First-principles data

m-hafnium(IV) oxide, interstitial nitrogen atom complexed with an interstitial nitrogen atom by PBE0 (remark: the host may rearrange around N_i–N_i(-4); N_i–N_i(-4) may not be converged; N_i–N_i(-6) can rearrange into a lower defect; N_i–N_i(-6) is lower with its parts further apart; the host may rearrange around N_i–N_i(-6); N_i–N_i(-6) may not be converged) -> (4-/6-) CTL above the VBM 5.39 eV
BaAs2 (space group Pc), tin-on-arsenic substitution, 2a (0.9, 0.35, 0.71) by HSE -> (+/0) CTL above the VBM 0.24 eV, donor ionization energy (+/0) 0.58 eV, acceptor ionization energy (0/-) 0.39 eV, (0/-) CTL below the CBM 0.43 eV
kesterite-type copper zinc tin selenide, interstitial hydrogen atom by HSE (remark: further charges may be stable) -> (+/-) CTL above the VBM 0.86 eV, (+/-) CTL below the CBM 0.13 eV
BiSiSe3 (space group R-3), phosphorus-on-selenium substitution by r2SCAN+rVV10 with HSE06 band edges -> acceptor ionization energy (0/-) 0.02 eV, (0/-) CTL below the CBM 1.28 eV
amorphous ZrSiO4, lanthanum-on-zirconium substitution, avg. over sites by HSE (remark: this method failed its lab check; a learned potential made the glass) -> acceptor ionization energy (0/-) 1.48 eV, (0/-) CTL below the CBM 4.09 eV
β-Ga2O3 (space group C2/m), interstitial C by DD-RSH-CAM (remark: further charges may be stable) -> (4+/2+) CTL above the VBM 3.30 eV, (4+/2+) CTL below the CBM 2.43 eV, (2+/0) CTL above the VBM 4.56 eV, (2+/0) CTL below the CBM 1.17 eV
HgCuAgSiSe4 (space group I-4), strontium-on-silver substitution by HSE (remark: further charges may be stable) -> (+/0) CTL above the VBM 0.85 eV, donor ionization energy (+/0) 0.00 eV
NdKS2 (space group R-3m), zirconium-on-neodymium substitution by r2SCAN+rVV10 with HSE06 band edges (remark: further charges may be stable; 4f levels left out) -> (+/0) CTL above the VBM 2.53 eV, donor ionization energy (+/0) 0.59 eV
CaSr2P2 (space group Ibam), lithium-on-strontium substitution by r2SCAN+rVV10 with HSE06 band edges -> (+/-) CTL above the VBM 0.41 eV, (+/-) CTL below the CBM 1.55 eV
CuAu-ordered GaAs0.5P0.5 (space group P-4m2), phosphorus-on-gallium antisite by DD-RSH-CAM -> (2+/+) CTL above the VBM 0.86 eV, (2+/+) CTL below the CBM 1.05 eV, (+/0) CTL above the VBM 1.13 eV, donor ionization energy (+/0) 0.77 eV, acceptor ionization energy (0/-) 1.78 eV, (0/-) CTL below the CBM 0.12 eV
CdSbP (space group C2), sulfur-on-phosphorus substitution by HSE -> (+/0) CTL above the VBM 0.71 eV, donor ionization energy (+/0) 0.00 eV
orthorhombic calcium zirconium trioxide (space group Pnma), nitrogen-on-oxygen substitution, on the 8d position, fractional coordinates 0.2, 0.56, 0.7 by HSE -> (3+/2+) CTL above the VBM 1.72 eV, (3+/2+) CTL below the CBM 3.94 eV, acceptor ionization energy (0/-) 2.18 eV, (0/-) CTL below the CBM 3.48 eV
SrSi7N10 (space group Pc), Al on Si's site, site 2a at 0.1 0.38 0.36 by HSE (remark: further charges may be stable) -> acceptor ionization energy (0/-) 0.94 eV, (0/-) CTL below the CBM 4.38 eV
karrooite (magnesium dititanate) (space group Cmcm), titanium-on-magnesium antisite by DD-RSH-CAM (remark: further charges may be stable) -> (2+/+) CTL above the VBM 4.14 eV, (2+/+) CTL below the CBM 1.78 eV
ordered ZnTe0.75Se0.25 (space group P-43m), aluminum-on-zinc substitution by HSE (remark: further charges may be stable) -> (+/0) CTL above the VBM 2.07 eV, donor ionization energy (+/0) 0.02 eV
3C-carborundum (space group F-43m), phosphorus-on-silicon substitution complexed with the silicon vacancy by HSE (remark: P_Si–v_Si can rearrange into a lower defect) -> acceptor ionization energy (0/-) 1.92 eV, (0/-) CTL below the CBM 0.31 eV
ordered In0.75Ga0.25N (space group Cm), nitrogen-on-gallium antisite by r2SCAN with HSE06 band edges -> (2+/+) CTL above the VBM 0.98 eV, (2+/+) CTL below the CBM 0.03 eV, (+/0) CTL above the VBM 1.00 eV, donor ionization energy (+/0) 0.01 eV
indium gallium zinc oxide (InGaZnO4) (space group P2/m), nitrogen-on-oxygen substitution complexed with a zinc-on-gallium antisite, long-range-ordered alloy by r²SCAN -> (-/2-) CTL above the VBM 1.77 eV
Sr6YAlB6O18 (space group R-3), zirconium-on-yttrium substitution by r2SCAN with HSE06 band edges -> (2-/3-) CTL above the VBM 6.23 eV, (2-/3-) CTL below the CBM 0.59 eV
CdBe2Se3 (space group Fdd2), Se on Cd's site by DD-RSH-CAM -> (2+/+) CTL above the VBM 0.42 eV, (2+/+) CTL below the CBM 3.42 eV, (+/0) CTL above the VBM 0.86 eV, donor ionization energy (+/0) 2.98 eV, (0/2-) CTL above the VBM 2.04 eV, (0/2-) CTL below the CBM 1.81 eV
ordered ZnSe0.75S0.25 (space group P-43m), sulfur self-interstitial by HSE -> (+/0) CTL above the VBM 0.64 eV, donor ionization energy (+/0) 1.94 eV
RhZrSb (space group F-43m), carbon-on-antimony substitution by r2SCAN with HSE06 band edges (remark: further charges may be stable) -> acceptor ionization energy (0/-) 0.28 eV, (0/-) CTL below the CBM 1.26 eV
ordered Mg0.5Zn0.5Se (space group Pmc21), aluminum-on-magnesium substitution by DD-RSH-CAM -> (+/0) CTL above the VBM 3.76 eV, donor ionization energy (+/0) 0.04 eV, acceptor ionization energy (0/-) 3.79 eV, (0/-) CTL below the CBM 0.01 eV
ZnTaO3F (space group P-1), Al on Zn's site by HSE (remark: further charges may be stable) -> (+/0) CTL above the VBM 5.26 eV, donor ionization energy (+/0) 0.71 eV
monoclinic zinc tungsten oxide, oxygen vacancy, at (x, y, z) = (0.28, 0.39, 0.06), Wyckoff 4g by r2SCAN with HSE06 band edges (remark: further charges may be stable) -> (2+/+) CTL above the VBM 3.17 eV, (2+/+) CTL below the CBM 1.21 eV, (+/0) CTL above the VBM 3.41 eV, donor ionization energy (+/0) 0.98 eV, acceptor ionization energy (0/-) 4.08 eV, (0/-) CTL below the CBM 0.31 eV
YZnAsO (space group P4/nmm), C on As's site by DD-RSH-CAM -> acceptor ionization energy (0/-) 0.00 eV, (0/-) CTL below the CBM 1.86 eV
Ti3Ca2O8 (space group C2/m), lithium-on-calcium substitution by r2SCAN with HSE06 band edges -> (2+/+) CTL above the VBM 0.81 eV, (2+/+) CTL below the CBM 3.60 eV, (+/-) CTL above the VBM 1.02 eV, (+/-) CTL below the CBM 3.40 eV
K4GeSe4 (space group P-43n), potassium vacancy, atomic position 8e: 0.15, 0.15, 0.15 by r2SCAN+rVV10 with HSE06 band edges (remark: further charges may be stable) -> acceptor ionization energy (0/-) 1.18 eV, (0/-) CTL below the CBM 2.05 eV
Al6NaRb2F21 (space group C2), barium-on-rubidium substitution by r2SCAN with HSE06 band edges (remark: further charges may be stable; By its imaginary polar vibration the perfect crystal would distort at 0 K, and these numbers are for the undistorted form) -> (+/0) CTL above the VBM 8.31 eV, donor ionization energy (+/0) 1.25 eV
MgHg3Se4 (space group P-43m), Mg vacancy by r2SCAN+rVV10 with HSE06 band edges (remark: further charges may be stable) -> (4+/2+) CTL above the VBM 0.12 eV, (4+/2+) CTL below the CBM 0.65 eV, (2+/0) CTL above the VBM 0.40 eV, (2+/0) CTL below the CBM 0.37 eV, (0/2-) CTL above the VBM 0.46 eV, (0/2-) CTL below the CBM 0.30 eV
ordered Mg0.5Zn0.5Se0.5S0.5 (space group P3m1), thulium-on-zinc substitution by r2SCAN with HSE06 band edges (remark: 4f levels left out) -> (+/0) CTL above the VBM 2.81 eV, donor ionization energy (+/0) 0.04 eV
In2Mg2Se5 (space group P-3m1), lithium-on-magnesium substitution by DD-RSH-CAM -> (+/-) CTL above the VBM 0.69 eV, (+/-) CTL below the CBM 1.18 eV